Calculated properties

r²SCAN gives CaLa3Mg2 [#123] a unit-cell volume of 207.0 Å³ and a number of formula units Z of 1.